First-principles data

MgScS2 (R-3m, rhombohedral)
functional: PET-OMat-S (machine-learned potential)
unit cell volume (hexagonal axes): 214.2 Å³
number of atoms in the cell: 12